We ran DFT-r2SCAN on Ba₁₁Fe₆O₃₈As₈ [C2] and found that its ΔHf is -2.2 eV per atom. When Y2PbAt2 [R-3m] is calculated with r2SCAN+rVV10, the ΔHf is -1.1 eV per atom. We ran DFT-r2SCAN on RbErP2O7 [P21/c] and found that its ΔHf is -2.9 eV per atom. When Ga₂In₂Pt₄Ba₃ [P3̄m1] is calculated with DFT-r2SCAN, the ΔHf is -0.8 eV per atom. When Sn₈Ca [P6₃/mmc] is calculated with DFT-r2SCAN, the ΔHf is -0.1 eV per atom. When SnAl₂GaRhSc₃Ge [Ima2] is calculated with r2SCAN+rVV10 (remark: doubtful: it includes the strain energy of another functional's geometry), the ΔHf is -0.8 eV per atom. We ran DFT-r2SCAN on MgTaIrZn [F-43m] and found that its ΔHf is -0.4 eV per atom. When KNpVO6 [C2] is calculated with DFT-r2SCAN, the ΔHf is -2.7 eV per atom.